derived from diffusion Monte Carlo on cohesion (with LDA's fixed nodes) and from the RPA on formation and cohesion (on r²SCAN's orbitals) run on BOF (Pnma) finished: shortfall of the RPA's cohesive energy = 0.38 eV per atom
derived from diffusion Monte Carlo on cohesion (with LDA's fixed nodes) and from the RPA on formation and cohesion (on r²SCAN's orbitals) run on PN2H (P212121) finished: shortfall of the RPA's cohesive energy = 0.19 eV per atom
derived from diffusion Monte Carlo on cohesion (with LDA's fixed nodes) and from the RPA on formation and cohesion (on r²SCAN's orbitals) run on Na2SiTeO6 (R3) finished: shortfall of the RPA's cohesive energy = 0.08 eV per atom